{"formula": "AlN(000-1) with a TiAl overlayer", "xc": "r2SCAN with HSE06 band edges", "remark": "this method failed its lab check", "electron barrier [eV]": 0.56, "hole barrier [eV]": 5.05}
{"formula": "Rb2FeIF6", "sg": "I4/mmm", "xc": "r2SCAN+U shifted to the HSE06 gap", "refractive index at long wavelengths": 1.57, "electronic permittivity": 2.48, "refractive index at 589 nm": 1.60, "birefringence at long wavelengths": 0.140, "birefringence at 589 nm": 0.161, "Abbe number": 25}
{"formula": "TlHg2TcCl8", "sg": "No. 2", "xc": "HSE06", "calculated least direct gap [eV]": 1.97}
{"formula": "BiSb3Te6", "sg": "R3m", "case": "(0001) surface, ending in Te over Sb, Te, Sb, Te, Te and Sb, from the bulk band edges", "xc": "r2SCAN+rVV10", "surface electron affinity [eV]": 4.35}